DFT results

hexagonal Lu3NTe3 (space group P-62m, hexagonal) | PET-OMat-S (machine-learned potential) | volume of the unit cell (7 atoms): 189.2 Å³ | volume per atom: 27.03 Å³
monoclinic ZnCd intermetallic (space group C2/m, monoclinic) | MACE-MPA-0 (machine-learned potential) | volume of the unit cell: 157.7 Å³ | number of atoms in the cell: 8
trigonal Ta3V8Al intermetallic (space group P3m1, trigonal) | DFT-r2SCAN | volume of the unit cell: 176.9 Å³ | number of formula units Z: 1 | volume per atom: 14.74 Å³
trigonal InGaAlSb3 (indium gallium aluminum antimonide) (space group P3m1, trigonal) | DFT-PBEsol | volume of the unit cell: 184.9 Å³ | number of atoms in the cell: 6
CaF2-type NiSi2 | PW91 | volume of the unit cell (Z = 4): 162.3 Å³
monoclinic CrTi2Te4 (chromium titanium telluride) (space group C2/m, monoclinic) | DFT-PBE | volume of the unit cell: 338.5 Å³ | number of formula units Z: 2
cubic MoCo3 intermetallic (space group Pm-3m, cubic) | DFT-PBE | volume of the unit cell (4 atoms): 46.31 Å³
monoclinic Ta2PdS6 (tantalum palladium sulfide) (space group C2/m, monoclinic) | PBE+D3(BJ) | volume of the unit cell (18 atoms): 335.9 Å³
Sc3RhS6 (space group Fdd2) | r²SCAN+rVV10 | volume of the unit cell (Z = 8): 1595 Å³ | volume per atom: 19.94 Å³
tetragonal In2Ga3As4Sb (space group I-4m2, tetragonal) | PET-OMAD-S (machine-learned potential) | volume of the unit cell (20 atoms): 519.4 Å³ | volume per atom: 25.97 Å³
monoclinic CuScSe2 (copper scandium selenide) (space group C2/m, monoclinic) | DFT-r2SCAN | volume of the unit cell: 331.8 Å³ | number of atoms in the cell: 16
orthorhombic ScNiAl2 intermetallic (space group Cmcm, orthorhombic) | SevenNet-0 (machine-learned potential) | volume of the unit cell (Z = 4): 255.0 Å³ | volume per atom: 15.94 Å³